| Crystal | Symmetry | Functional | Total magnetic moment per atom [μB/atom] |
|---|---|---|---|
| anti-ThCr2Si2-type Er2BiO2 | I4/mmm | PBEsol+SOC | 1.1 |